Calculated properties

| Compound | Space group | Case | Theory | Remark | Result |
|---|---|---|---|---|---|
| HfAu4 | I4/mmm | on the lattice of NbAu4 | r²SCAN | - | near-Fermi-level density of states (DOS, window half-width ≈ 0.2 eV) 0.518 states/eV per atom |
| Pd7Pt3 | C2/m | - | r2SCAN with spin–orbit coupling | - | dimensionless magnetic hardness (κ) 6.62; BH_max limit 16 kJ/m³; net spin magnetization 0.29 T |
| Li5PS4F2 | #38 | - | r²SCAN | - | energy offset between the first and second valence bands 0.68 eV |
| Ga4Al4P3As5 | #8 | on the lattice of In4Al4P3As5 | HSE | - | calculated direct band gap 1.514 eV |
| Zr3Ta4 | #139 | - | r²SCAN | - | density of states at the Fermi level 1.12 per eV per atom |
| amorphous Ti–O (33.3 at.% Ti and 66.7 at.% O) | - | Os_Ti defect, mean over sites | HSE | this method missed its lab check; a learned potential made the glass | -2 → -1 charge transition level above the valence band top, atoms fixed in the relaxed structure of charge state -2 2.68 eV; vertical transition level (-2 → -1), depth below the conduction band minimum 1.56 eV |
| ordered AlP0.6Sb0.4 | #160 | - | HSE | - | cell volume per atom 23.8 Å³ per atom |
| BaAsH | #11 | - | r2SCAN+rVV10 | - | energy offset between the first and second valence bands 0.00 eV |
| amorphous Nb0.6Hf0.4O2.3 on GaN | - | - | r2SCAN with hybrid band edges | a learned potential made the glass | VBO (barrier for holes) 1.176 eV |
| C13H21NO2 | P-1 | - | r2SCAN+rVV10 shifted to the HSE06 gap | - | long-wavelength refractive index 1.65; ε_inf 2.72; index of refraction at 589 nm 1.67; birefringence in the long-wavelength limit 0.162; birefringence (λ = 589 nm) 0.179; Abbe number Vd 39 |
| Ba2MgTe3 | Pnma | - | r2SCAN+rVV10 shifted to the HSE06 gap | - | refractive index at 589 nm for light polarized along a 2.62; refractive index n along [010] at λ = 589 nm 2.60; nc(589 nm) 2.62 |
| BaTi2Bi2(103) | #139 | - | r²SCAN | - | specific surface energy 0.58 J m⁻² |
| Ba2InGaO5 | #36 | - | r2SCAN shifted to the HSE06 gap | - | refractive index at 589 nm for light polarized along a 1.99; refractive index n along [010] at λ = 589 nm 1.94; nc(589 nm) 1.95 |
| TaNbAsBi | #8 | - | PET-MAD-S 1.6 (machine-learned potential) | - | lowest zone-centre optic mode frequency (negative when imaginary) 79.45 cm-1 |
| Sr3ZrSe5 | Pmma | - | r²SCAN | - | formation energy from the elements -2.07 eV/atom |
| Cu2HgGeSe2Te2 | #42 | - | HSE | doubtful: it includes the strain energy of another functional's geometry | formation energy from the elements -0.28 eV/atom |
| ZnCo2SbO6 | #1 | at 600 K | r2SCAN+U | - | cubic anharmonic force as a percentage of the harmonic force at classical thermal displacements 22; 4ph percentage of the scattering rate of heat-carrying modes 14; 100 × κC/(κP + κC) 17 |
| I-42m Cu2CdSiTe4(001) on F-43m ZnTe(100) | - | - | r2SCAN+rVV10 with HSE06 band edges | - | ΔEv (film relative to the substrate) -0.332 eV; ΔEc (film relative to the substrate) -1.23 eV |
| ZrSn2S4Se2 | #8 | -0.75% biaxial strain in the (010) plane | LDA | - | calculated direct band gap 0.691 eV |
| Ca2NiSbO6 | P-1 | 121Sb Mössbauer spectrum | r²SCAN | - | average isomer shift relative to InSb 7.85 mm/s |
| C16H16N2O10Zn | #1 | - | r2SCAN+rVV10 | - | DOS effective mass m*_DOS (holes) 13 m₀; effective DOS Nv (T = 300 K) 1.2e+21 cm⁻³; energy offset between the first and second valence bands 0.01 eV |
| SnGe2F8 | #12 | holes | HSE06 with spin–orbit coupling | - | Seebeck coefficient (1e+18 cm⁻³ doping, 300 K) 718 uV/K; Seebeck coefficient (1e+19 cm⁻³ doping, 300 K) 520 uV/K; Seebeck coefficient (1e+20 cm⁻³ doping, 300 K) 323 uV/K; Seebeck coefficient (1e+21 cm⁻³ doping, 300 K) 136 uV/K |
| Sr3Pd2Sn7 | Cmmm | - | r²SCAN | - | Vzz at the Pd nucleus -2.16 ×10²¹ V/m²; Pd-site field-gradient asymmetry parameter 0.01; absolute value of the nuclear quadrupole coupling constant of palladium 34.5 MHz; maximum palladium nuclear quadrupole resonance (NQR) frequency 10.3 MHz |
| amorphous silicon aluminum oxynitride (Al/(Si+Al) = 0.39, N/(N+O) = 0.42) | - | - | r2SCAN+rVV10 | a learned potential made the glass; this method failed its lab check; its conductivities tend to be low | kAF (T = 100 K) 0.483 W/(m K); kAF (T = 150 K) 0.753 W/(m K); kAF (T = 200 K) 0.957 W/(m K); kAF (T = 250 K) 1.11 W/(m K); kAF (T = 400 K) 1.38 W/(m K); kAF (T = 500 K) 1.47 W/(m K) |
| SrFeRhAs2 | #22 | I-4m2 order | r2SCAN-L | - | calculated electronic band gap 0.00 eV |
| PdPtF6 | R-3 | at 300 K | r²SCAN | - | frequency at 50% cumulative lattice thermal conductivity 53 cm-1; frequency at 90% cumulative lattice thermal conductivity 96 cm-1 |
| PbSnP4N8 | Pc | Si on P's site | the study of a defect in DD-RSH-CAM (with r2SCAN+rVV10's lattice and size correction) | - | acceptor charge transition level (CTL) of the defect above EV in DD-RSH-CAM 0.50 eV; min(ET − EV, EC − ET) for the deepest defect level in DD-RSH-CAM 0.50 eV |
| Ca6Zn5Al | Cmmm | - | r²SCAN | - | 11 component of the elastic stiffness tensor in Voigt notation 74.6 GPa; 12 component of the elastic stiffness tensor in Voigt notation 6.3 GPa; 13 component of the elastic stiffness tensor in Voigt notation 29.3 GPa; 22 component of the elastic stiffness tensor in Voigt notation 75.8 GPa; 23 component of the elastic stiffness tensor in Voigt notation 28.4 GPa; 33 component of the elastic stiffness tensor in Voigt notation 54.0 GPa |
| RhTi3Se6 | #148 | - | r²SCAN | - | net magnetic moment μ 0.00 Bohr magnetons per atom |
| Sr16V12O39 | #1 | - | HSE | - | calculated electronic band gap 1.36 eV |
| La6Ag2Au | #164 | - | r²SCAN | - | minimum lanthanum–silver bond distance d_min 3.09 Å; minimum lanthanum–gold bond distance d_min 3.21 Å |
| corundum-type In2O3 | #167 | Zr_In defect | HSE | - | E(1+/0) - E_VBM 2.72 eV; donor ionization energy (1+/0) 0.02 eV |